Formula	Space group	Method	Result
Li2Sb2Se3S	Pm	PW91	unit cell volume 193.9 Å³; number of atoms in the cell 8
ordered In0.5Ga1.5O3	Cm, no. 8	r2SCANh	unit cell volume 226.0 Å³; number of atoms in the cell 20
tantalum oxytribromide	I4/mmm, no. 139	r2SCAN	unit cell volume 1401 Å³; number of formula units Z 8; volume per atom 35.02 Å³
Ga4Se3S	P3m1, no. 156	r2SCAN+D3(BJ)	unit cell volume 190.6 Å³; number of formula units Z 1; volume per atom 23.82 Å³
Sn3CoFe2	Cmmm, no. 65	HSE06	unit cell volume 229.3 Å³; number of atoms in the cell 12
KBePO4	R3	r2SCAN	unit cell volume (hexagonal axes, 21 atoms) 268.6 Å³
Cu2MgSiSTe3	Cm, no. 8	PBE0	unit cell volume 405.9 Å³; number of atoms in the cell 16
In3P2As	I-4m2	PBEsol	unit cell volume 315.4 Å³; number of formula units Z 2
Nb4N2SnS	P-6m2, no. 187	rVV10	unit cell volume 121.5 Å³; number of formula units Z 1; volume per atom 15.19 Å³
GaRhCaSr	R3m, no. 160	r2SCAN	unit cell volume (hexagonal axes, Z = 3) 368.1 Å³
Na3ScF2Br4	I4/mmm	PET-MAD-S 1.6 (machine-learned potential)	unit cell volume 694.3 Å³; number of atoms in the cell 20
Ga2AgAu2Lu	P-3m1, no. 164	r2SCAN+D3(BJ)+SOC	unit cell volume (6 atoms) 107.6 Å³; volume per atom 17.93 Å³
Al2Sc5Sb	I4/mcm, no. 140	r2SCAN	unit cell volume (32 atoms) 698.6 Å³
LiICl2	P63/mmc, no. 194	r2SCAN	unit cell volume (Z = 2) 216.4 Å³
SnCs2Cl2Br2	I4/mmm, no. 139	SevenNet-0 (machine-learned potential)	unit cell volume 578.6 Å³; number of atoms in the cell 14
Mo2C	Fd-3m	PBEsol	unit cell volume 582.1 Å³; number of formula units Z 16; volume per atom 12.13 Å³
TaScCaBaO6	F-43m, no. 216	HSE06	unit cell volume 536.4 Å³; number of formula units Z 4
Y3CNF2	R-3m, no. 166	r2SCAN	unit cell volume (hexagonal axes, 42 atoms) 620.3 Å³
La4N3H3	P2/m	PET-MAD-S 1.6 (machine-learned potential)	unit cell volume 171.6 Å³; number of atoms in the cell 10
InZn2LiSe4	I-42m, no. 121	r2SCAN+rVV10	unit cell volume 382.7 Å³; number of atoms in the cell 16
Pd2Sr3Sb3	Cmcm, no. 63	r2SCAN	unit cell volume 870.1 Å³; number of atoms in the cell 32; volume per atom 27.19 Å³
Cu2V	P6/mmm, no. 191	r2SCAN	unit cell volume 35.83 Å³; number of formula units Z 1; volume per atom 11.94 Å³
GaAl3N2AsP	Cm, no. 8	HSE06	unit cell volume (16 atoms) 246.1 Å³
AmCs4O4	C2/m, no. 12	r2SCAN	unit cell volume (18 atoms) 450.0 Å³